- U(HPO3)2 in P-3m1: the Hubbard-I limit (on PBEsol, with multiplets scaled as the lanthanides' are) f-ion valence in the Hubbard-I approximation 4, valence-band-to-f charge-transfer energy in the Hubbard-I approximation 3.4 eV